First-principles data

Crystal & Symmetry & System & Theory & Remark & Net magnetic moment [μB/atom] \\
\hline
SrTi2O5 & C2 & - & r²SCAN & - & 0.00 \\
langasite-type Ba$_3$Co$_3$TeO$_{14}$P$_2$ & - & - & r²SCAN+U & - & 0.00 \\
tetragonal RuPrNaH$_6$ & P4/nmm & - & GAM & - & 0.22 \\
triclinic Nb$_2$VCr$_2$N$_5$ & P1 & P1 order & GGA-PBEsol & doubtful: the cells may be in different spin or electronic states, so their differences needn't come from the stated change & 0.37 \\
tetragonal BeGdC$_2$ & P4$_2$/mbc & - & r²SCAN & the magnetic order is undecided & 0.00 \\
hexagonal Co$_3$Ta$_2$P & P6$_3$/mmc & - & r²SCAN & - & 0.13 \\
triclinic W$_2$Sb$_4$O$_{13}$ & P1 & - & r²SCAN+U & - & 0.00 \\
monoclinic NiCaSr$_3$ & P2$_1$/m & - & r²SCAN & - & 0.00 \\